Simulation summary

HgZn4S2Te3 in R3m by Stillinger-Weber (force field) -> volume of the conventional unit cell (hexagonal axes) 770.6 Å³, number of atoms in the cell 30, volume per atom 25.69 Å³
intermetallic CrCo2 in Cmcm by GGA-PBEsol -> volume of the conventional unit cell 122.6 Å³, number of formula units Z 4
intermetallic Sn3Al in P4/mmm by LDA (remark: doubtful: it relaxed to a cell whose proportions differ from the given one's by over 8%) -> volume of the conventional unit cell 94.12 Å³, number of atoms in the cell 4, volume per atom 23.53 Å³
cesium lithium aluminum chloride (Cs2LiAlCl6) in P-3m1 by r²SCAN+rVV10 -> volume of the conventional unit cell 261.0 Å³, number of atoms in the cell 10, volume per atom 26.10 Å³
intermetallic Ti3RuPd4 in P4/mmm by GGA-PBEsol -> volume of the conventional unit cell (8 atoms) 117.7 Å³
sodium thallium oxide (NaTlO) in C2/m by r²SCAN -> volume of the conventional unit cell (Z = 4) 233.9 Å³, volume per atom 19.49 Å³
SnSiO3 in P2/c by SCAN+rVV10 -> volume of the conventional unit cell 865.9 Å³, number of atoms in the cell 60, volume per atom 14.43 Å³
Sn in Fm-3m by MACE-MPA-0 (machine-learned potential) -> volume of the conventional unit cell 109.9 Å³, number of atoms in the cell 4
nickel indium oxide (NiIn2O4) in Fd-3m by GGA-PBEsol -> volume of the conventional unit cell (Z = 8) 704.8 Å³
MnCu4In3 in P3m1 by r²SCAN -> volume of the conventional unit cell (8 atoms) 136.5 Å³
sodium vanadium tungsten oxide (Na2VWO6) in Pnn2 by PBE+U -> volume of the conventional unit cell (20 atoms) 247.0 Å³
tantalum palladium antimonide (Ta2PdSb3) in P-4m2 by PET-MAD-S 1.6 (machine-learned potential) -> volume of the conventional unit cell (6 atoms) 122.7 Å³
CsNO3 in P31 by r²SCAN0 -> volume of the conventional unit cell (45 atoms) 783.0 Å³
silver aluminum sulfide (AgAlS2) in Pmn21 by HSE -> volume of the conventional unit cell (8 atoms) 174.6 Å³
ZnHg3STe3 in R3m by Stillinger-Weber (force field) -> volume of the conventional unit cell (hexagonal axes, 24 atoms) 718.0 Å³, volume per atom 29.92 Å³
zirconium niobium nitride (ZrNbN2) in P4/mmm by r²SCAN+rVV10 -> volume of the conventional unit cell 45.24 Å³, number of formula units Z 1
Mg3Cd2Se5 in R-3m by HSE -> volume of the conventional unit cell (hexagonal axes) 644.9 Å³, number of formula units Z 3
hafnium monoxide (HfO) in I41md by GGA-PBEsol -> volume of the conventional unit cell (8 atoms) 94.08 Å³
La4Mn2As5 in P-3m1 by r²SCAN+rVV10 -> volume of the conventional unit cell 286.3 Å³, number of atoms in the cell 11, volume per atom 26.03 Å³
chalcopyrite ZnSiSb2 by GGA-PBEsol -> volume of the conventional unit cell (16 atoms) 432.8 Å³
ThAsS in P4/nmm by r²SCAN -> volume of the conventional unit cell 135.4 Å³, number of formula units Z 2, volume per atom 22.57 Å³
intermetallic MoCoAl10 in R-3 by MACE-MPA-0 (machine-learned potential) -> volume of the conventional unit cell (hexagonal axes, Z = 3) 531.0 Å³, volume per atom 14.75 Å³
palladium gold telluride (Pd8Au2Te) in C2/m by r²SCAN -> volume of the conventional unit cell (22 atoms) 350.2 Å³, volume per atom 15.92 Å³
cesium silver ruthenium chloride (CsAgRuCl6) in P312 by PET-OMat-S (machine-learned potential) -> volume of the conventional unit cell 303.8 Å³, number of formula units Z 1